According to r2SCAN+U, InCr(BF4)F2 in P1, #1 has a Nv at room temperature of 8.7e+20 cm⁻³, an energy offset ΔE to the next same-spin valence band of 0.69 eV and an energy offset to the valence-band maximum of the other spin channel of 1.02 eV.